Formula	Space group	Case	Theory	Lowest q = 0 optical phonon frequency ν_opt (minus sign if imaginary) [1/cm]
CaBi	P63/mmc	biaxially strained by +1.6% in the (0001) plane, cell otherwise fixed	PET-OMat-S (machine-learned potential)	51.01
CaPdNiP2	I-4m2	+1.2% uniaxial strain along [001]	r²SCAN	95.45
CaPtAl2	Cmcm	-	PET-OMat-S (machine-learned potential)	84.89
RuSn2	I4/mcm	biaxially strained by -1.6% in the (100) plane	PET-OMat-S (machine-learned potential)	71.14